Computed values

We ran r²SCAN+rVV10 on Cs2TlGeCl5 (space group Cmc21, no. 36) and found that its conventional cell volume (Z = 4) is 1173 Å³. We ran r²SCAN on TaVO5 (space group P21/m, no. 11) and found that its conventional cell volume (14 atoms) is 180.7 Å³.